First-principles data

With PBEsol, we obtain for HfO2: monoclinic HfO2 with 2 Al added, and 2 Hf and 1 O removed, structure 608c8e an energy relative to the starting structure of -0.55 eV.
Calculations on Al2O3: α-Al2O3 with 2 C, 1 O and 1 Si added, and 3 Al removed, in charge state +1, structure 7f25e3 with PBEsol yield an energy relative to the starting structure of -9.08 eV.
Calculations on Si: the Si(001) surface with 1 B, 1 P, 1 Si and 1 H added, structure a87fff with r²SCAN yield an energy relative to the starting structure of -0.35 eV.
Calculations on MoSe2: monolayer MoSe2 with 1 F, 1 Mo and 1 O added, and 1 Se removed, structure 62b1e6 with PBEsol yield an energy relative to the starting structure of -5.34 eV.
With PBEsol, we obtain for SiO2: α-quartz with 1 O and 1 P added, and 1 Si removed, in charge state +1, structure 92e54c an energy relative to the starting structure of -0.22 eV.
With PBEsol, we obtain for InAs: the InAs(110) surface with 1 O and 1 Si added, structure d26f99 an energy relative to the starting structure of -0.67 eV.
Calculations on ZrO2: monoclinic ZrO2 with 3 O removed, in charge state +1, structure 5a2b0f with PBEsol yield an energy relative to the starting structure of -0.17 eV.
Calculations on Cu: the Cu(111) surface with 1 Cl, 2 O and 1 H added, structure f6fb2f with r²SCAN yield an energy relative to the starting structure of -1.09 eV.